Si2Se in Cmcm, N on Se's site; r2SCAN+rVV10 with HSE06 band edges; E(0/-) - E_VBM 0.05 eV; E_CBM - E(0/-) 0.45 eV